formula	symmetry	case	functional	result
CrO(AsO₄)	#14	-	r²SCAN+U+rVV10	Bader partial charge averaged over Cr sites 2.19 e; Bader partial charge averaged over As sites 2.85 e; Bader partial charge averaged over O sites -1.01 e
Y5ErO9	P31m	middle pair	MACE-MPA-0 (machine-learned potential)	defect pairing energy (negative when pairing is favourable) -0.003 eV